Simulation summary

[PBEsol] orthorhombic Co2Si: unit cell volume = 123.0 Å³, number of formula units Z = 4
[r2SCAN+D3(BJ)] triclinic C10H10Cl2HgN6O2 (P-1): unit cell volume = 337.3 Å³, number of formula units Z = 1
[PBE+D3(BJ)] cubic CdTe: conventional cell volume (8 atoms) = 273.9 Å³
[PET-OMat-S (machine-learned potential)] monoclinic Ga8P7Sb (Cm): conventional cell volume = 700.1 Å³, number of formula units Z = 2
[PET-OMAD-S (machine-learned potential)] Ti4WGe3 (I4/mcm): unit cell volume = 490.7 Å³, number of atoms in the cell = 32
[HISS] rhombohedral Rb3LaCl6 (R-3): volume of the conventional unit cell (hexagonal axes, 30 atoms) = 1156 Å³
[r2SCAN] Ga2AlPAs2 (P3m1): unit cell volume = 132.6 Å³, number of atoms in the cell = 6, volume per atom = 22.10 Å³
[r2SCAN] CaSiF6 (P42/mcm): unit cell volume (Z = 2) = 180.6 Å³
[PBEsol] tetragonal TaCo2Al5 (I4/mmm): unit cell volume (16 atoms) = 215.3 Å³
[r2SCAN] monoclinic GeSi2O2 (P2): unit-cell volume (75 atoms) = 1261 Å³
[r2SCAN] tetragonal Zr2Zn (I4/mmm): conventional cell volume = 122.4 Å³, number of atoms in the cell = 6
[HSE06+D3] monoclinic HfPt2S2Se4 (Cm): unit cell volume (Z = 2) = 395.6 Å³, volume per atom = 21.98 Å³
[PBEsol] orthorhombic TiZrGeSi3 (C222): volume of the conventional unit cell = 370.9 Å³, number of formula units Z = 4
[HSE06] Ti2WNi (Cmmm) (remark: doubtful: the cells may be in different spin or electronic states, so their differences needn't come from the stated change): unit cell volume = 117.5 Å³, number of formula units Z = 2
[r2SCAN+D4] trigonal PrIrI (P-3m1): unit cell volume (6 atoms) = 189.5 Å³, volume per atom = 31.59 Å³
[PBE] trigonal ZrTi2N3 (P-3m1): volume of the unit cell (6 atoms) = 62.62 Å³
[MACE-MPA-0 (machine-learned potential)] triclinic MgGe2O5 (P-1): conventional cell volume (16 atoms) = 168.8 Å³, volume per atom = 10.55 Å³
[SevenNet-0 (machine-learned potential)] Sn3SiO8 (P3): conventional cell volume = 268.4 Å³, number of formula units Z = 1
[MACE-MPA-0 (machine-learned potential)] rhombohedral InAlZnO4 (R3m): conventional cell volume (hexagonal axes, 21 atoms) = 244.3 Å³
[LDA] monoclinic O (C2/c): unit-cell volume = 168.6 Å³, number of atoms in the cell = 16
[rev-vdW-DF2] chalcopyrite BeCN2 (I-42d): volume of the conventional unit cell = 98.40 Å³, number of atoms in the cell = 16
[r2SCAN] ThCr2Si2-type BaRh2As2: volume of the unit cell = 213.8 Å³, number of formula units Z = 2
[HSE06] orthorhombic LaCoO3 (Pnma): unit cell volume (Z = 4) = 218.0 Å³
[r2SCAN] Hf2MnIn (P4/mmm): unit-cell volume = 73.77 Å³, number of atoms in the cell = 4, volume per atom = 18.44 Å³
[MACE-MPA-0 (machine-learned potential)] trigonal LaCrTeO6 (P-31c): unit-cell volume (Z = 2) = 246.8 Å³
[rev-vdW-DF2] Mo3MnSe8 (R-3m): unit-cell volume (hexagonal axes) = 731.3 Å³, number of atoms in the cell = 36, volume per atom = 20.32 Å³
[BLYP] CaLiNiP2 (I-4m2): cell volume V (10 atoms) = 158.1 Å³
[PET-OMAD-S (machine-learned potential)] tetragonal Au3Cl2Br (I4/mmm): volume of the conventional unit cell (Z = 2) = 252.5 Å³
[PET-OMat-S (machine-learned potential)] Zr2Nb3N5 (I4/mmm): cell volume V (20 atoms) = 230.1 Å³
[r2SCAN+rVV10] rhombohedral CuAsTeSe (R3m): unit cell volume (hexagonal axes, Z = 3) = 304.6 Å³, volume per atom = 25.38 Å³
[PBE] tetragonal Hg2MoO4 (I4/mmm): unit cell volume = 213.8 Å³, number of formula units Z = 2, volume per atom = 15.27 Å³
[r2SCAN] rhombohedral Ta2CoCuAl4 (R-3m): cell volume V (hexagonal axes) = 349.2 Å³, number of atoms in the cell = 24